First-principles data

| Crystal | Symmetry | Theory | Result |
|---|---|---|---|
| rock-salt KBr | Fm-3m | DFT (PBEsol) | volume of the conventional unit cell (Z = 4) 278.1 Å³ |
| Sc2AlN3 | C2/m | DFT-LDA | volume of the conventional unit cell (Z = 2) 120.0 Å³; volume per atom 9.997 Å³ |
| W2SnPbO8 | C2 | r2SCAN+rVV10 | volume of the conventional unit cell 352.1 Å³; number of atoms in the cell 24; volume per atom 14.67 Å³ |
| Sc2CuKS4 | Cmcm | r2SCAN+rVV10 | volume of the conventional unit cell 637.4 Å³; number of atoms in the cell 32 |
| Bi(TeO3)I | Pnma | r2SCAN+D4 | volume of the conventional unit cell 511.0 Å³; number of formula units Z 4 |
| PtBaK2O4 | I-4m2 | HSE03 | volume of the conventional unit cell (Z = 2) 280.1 Å³ |
| CsLuO2 | P63/mmc | r2SCAN meta-GGA | volume of the conventional unit cell (Z = 2) 141.2 Å³ |
| In4PAs3 | I-42m | GFN1-xTB (tight binding) | volume of the conventional unit cell 442.5 Å³; number of atoms in the cell 16 |
| ZnAg3Sc4 | P4/mmm | r2SCAN meta-GGA | volume of the conventional unit cell 156.4 Å³; number of formula units Z 1 |
| cubic boron arsenide | F-43m | revTPSS | volume of the conventional unit cell 109.6 Å³; number of formula units Z 4; volume per atom 13.70 Å³ |
| Pt4VMnTa2 | Cmmm | r2SCAN meta-GGA | volume of the conventional unit cell (16 atoms) 243.0 Å³ |
| Ni3Hf4 | P6/mmm | DFT-LDA | volume of the conventional unit cell 107.6 Å³; number of formula units Z 1; volume per atom 15.37 Å³ |